Computed values

CeMgTl (P-62m), (10-10) surface, ending in Ce over Tl / r2SCAN / perpendicular relaxation of the outermost cerium atoms away from the slab's central plane: -0.16 Å
Cr1 F6 Mg1 (R3̄, no. 148), (101̄1) face, terminated by half a plane of Mg over F / r2SCAN+U / perpendicular relaxation of the outermost magnesium atoms away from the slab's central plane: -1.53 Å
Hg2 S3 Zn1 (Cmc2₁, no. 36), (110) face, terminated by S over HgZnS / r2SCAN / perpendicular relaxation of the outermost sulfur atoms away from the slab's central plane: 0.04 Å
half-Heusler YPdBi (F-43m), (100) surface, ending in half a plane of Pd over YBi / r2SCAN / perpendicular relaxation of the outermost palladium atoms away from the slab's central plane: -0.42 Å
CaSc3Rh4 (R-3m), (10-11) surface, ending in half a plane of Ca over Rh / r2SCAN / perpendicular relaxation of the outermost calcium atoms away from the slab's central plane: 0.28 Å
beta-Mn-type Mo₃Co₂N, (110) face, terminated by half a plane of Mo₂N₂ over Mo / r2SCAN / perpendicular relaxation of the outermost molybdenum atoms away from the slab's central plane: -0.40 Å / perpendicular relaxation of the outermost nitrogen atoms away from the slab's central plane: -0.15 Å
barium bismuthate (Pm3̄m, no. 221), (110) face, terminated by half a plane of O over BaBiO / r2SCAN / perpendicular relaxation of the outermost oxygen atoms away from the slab's central plane: -0.71 Å
Ba3Au2In4 (C2/m), (001) surface, ending in Ba over In / r2SCAN / perpendicular relaxation of the outermost barium atoms away from the slab's central plane: 0.04 Å